Task: estimate the r2SCAN+U result for tantalum tungsten oxide (TaWO5) (space group Pba2, orthorhombic).
Answer: unit cell volume 346.4 Å³ and number of formula units Z 4

Q: What does OFR2 give for Pd9Pt2Ge2Te4 (space group Fmm2, orthorhombic)?
A: The unit cell volume is 1248 Å³, the number of atoms in the cell is 68 and the volume per atom is 18.36 Å³.

Q: What does DFT (r2SCAN) give for CaSnGe2O6 (space group C2/c, monoclinic)?
A: The unit cell volume (Z = 4) is 571.2 Å³.

Q: What does r2SCAN+rVV10 give for Ti2O3F2 (space group Cmmm, orthorhombic)?
A: The unit cell volume (Z = 2) is 177.0 Å³.

Q: What does r2SCAN+D4 give for CuAlGeS4 (space group I-4)?
A: The unit cell volume is 276.5 Å³, the number of formula units Z is 2 and the volume per atom is 19.75 Å³.

Task: estimate the DFT (r2SCAN) result for L12 trinickel silicide.
Answer: unit cell volume 41.72 Å³, number of atoms in the cell 4 and volume per atom 10.43 Å³

Task: estimate the LC-ωPBE result for Ga2S2Se (space group I41md, tetragonal).
Answer: unit cell volume 484.8 Å³ and number of atoms in the cell 20

Task: estimate the MACE-MPA-0 (machine-learned potential) result for Ge7S5Se2 (space group C2/m).
Answer: unit cell volume 587.8 Å³ and number of atoms in the cell 28

Task: estimate the hybrid DFT (HSE06) result for the Ba-Ca-Au-Ag compound BaCaAu2Ag2 (space group P-3m1, trigonal).
Answer: unit cell volume 158.7 Å³ and number of formula units Z 1

Task: estimate the r2SCAN+U result for copper tin oxide (Cu6SnO8) (space group Fm-3m, cubic).
Answer: unit cell volume 770.4 Å³ and number of formula units Z 4

Task: estimate the r2SCAN+rVV10 result for HgTeO4 (space group P2/c, monoclinic).
Answer: unit cell volume (12 atoms) 166.4 Å³

Q: What does DFT (r2SCAN) give for CuZnAuSiTe4 (space group I-4, tetragonal)?
A: The unit cell volume (16 atoms) is 446.6 Å³.

Q: What does SevenNet-l3i5 (machine-learned potential) give for the Ba-Sr-La compound BaSr4La (space group Amm2, orthorhombic)?
A: The unit cell volume (12 atoms) is 623.1 Å³.

Q: What does DFT-PBE give for sodium niobium sulfide (NaNbS2) (space group P63/mmc, hexagonal)?
A: The unit cell volume is 144.2 Å³, the number of atoms in the cell is 8 and the volume per atom is 18.03 Å³.

Task: estimate the rev-vdW-DF2 result for Si5C3 (space group I-42m, tetragonal).
Answer: unit cell volume 200.5 Å³ and number of atoms in the cell 16

Q: What does hybrid DFT (HSE06) give for the Ba-Sr-La-Au compound BaSrLa2Au8 (space group Immm, orthorhombic)?
A: The unit cell volume is 628.4 Å³ and the number of formula units Z is 2.